PtSi2 (Fm-3m), (331) surface by r²SCAN -> WF 4.75 eV
RhSnTe (P21/c, #14), (001) face, thickness t = 12.0 Å by r²SCAN -> WF 4.53 eV
Lu4AlN3 (P63/mmc, #194), (10-12) face by r²SCAN -> WF 3.00 eV
Ba8Ta7O24 (P-3m1, #164), (0001) face by r²SCAN -> WF 1.51 eV
hexagonal Sc3In (P63/mmc), (30-31) surface by r²SCAN -> WF 3.66 eV
Mg6GaGe2 (P-62m), (30-32) surface by r2SCAN+rVV10 -> WF 3.81 eV
Mn8CoNi9Al18 (C2/m, #12), (010) face by r²SCAN -> WF 4.65 eV
PtAg (P-3m1, #164), (0001) face, thickness t = 9.5 Å by r2SCAN+SOC -> WF 4.72 eV
Sr2AgZn7 (P-4m2, #115), (001) face, top layer Sr, then Zn and AgZn by r²SCAN -> WF 2.25 eV
cubic Laves phase HfNi2, (110) face, top layer HfNi, then Ni by r²SCAN -> WF 3.59 eV
TbMn6Sn4Ge2 (P6/mmm, #191), (0001) face by r²SCAN -> WF 4.63 eV
Zn2SnAs3 (Cc, #9), (010) face, thickness t = 12.2 Å by HISS -> WF 5.64 eV
MoN (Pnma, #62), (001) face, top layer N, then Mo by r²SCAN -> WF 4.40 eV [experimental value: MoN (phase not stated): work function = 5.33 eV (capacitor top electrode material)]
Ca5Ga2Sb6 (Pbam, #55), (010) face, top layer a half layer of Ca, then Ca and Sb by r2SCAN+rVV10 -> WF 3.27 eV
NbRhSb (F-43m, #216), (111) face, top layer Sb, then Rh by r²SCAN -> WF 4.91 eV
BaMg, (101) film, about 12 Å thick, with La for the outermost Ba by v2-sregTM -> WF 3.32 eV